Task: estimate the r2SCAN result for Ce2O2Se [I4/mmm].
Answer: net moment per formula unit 2.0 μB